{"formula": "InGaPSb", "sg": "R3m", "case": "+2.4% uniaxial strain along [0001]", "xc": "PET-OMat-S (machine-learned potential)", "lowest optical phonon at the zone centre (negative if imaginary) [cm⁻¹]": 32.43}
{"formula": "Pr3WO6(BO3)", "sg": "P6_3, hexagonal", "xc": "r2SCAN", "rms displacement at 298 K (O, c) [Å]": 0.089, "rms displacement at 298 K (O, perpendicular to c) [Å]": 0.090}